[DFT-r2SCAN] BaPtSe6 in #2: volume of the conventional unit cell (Z = 1) = 274.5 Å³
[DFT-r2SCAN] InAl2P2Sb in #8: conventional cell volume (Z = 2) = 297.7 Å³, volume per atom = 24.81 Å³
[DFT-PBEsol] Nb4AsP3 in #5: volume of the conventional unit cell = 254.9 Å³, number of formula units Z = 2
[r2SCAN+U] FeAsO4 in #65: volume of the unit cell (Z = 2) = 118.3 Å³
[rev-vdW-DF2] MnPb3O8 in #166: conventional cell volume (hexagonal axes, 36 atoms) = 476.3 Å³
[DFT-PBE] LaZn in Pm-3m: cell volume V = 53.48 Å³, number of formula units Z = 1
[DFT-r2SCAN] Sc2CoNiGa4 in Amm2: volume of the unit cell = 244.5 Å³, number of formula units Z = 2
[DFT (LDA)] seifertite (SiO2) in Pbcn: volume of the unit cell (12 atoms) = 90.64 Å³, volume per atom = 7.553 Å³
[rev-vdW-DF2] Ga2Se3 in Pnma: conventional cell volume (Z = 4) = 522.8 Å³
[DFT-PBEsol] CaRhAs in #187: conventional cell volume (Z = 1) = 61.22 Å³
[PET-MAD-S 1.6 (machine-learned potential)] SrSn2S3 in P-3m1: cell volume = 155.0 Å³, number of atoms in the cell = 6, volume per atom = 25.84 Å³
[DFT-r2SCAN] Sr2PtIn6 in P-3m1: unit cell volume = 235.7 Å³, number of formula units Z = 1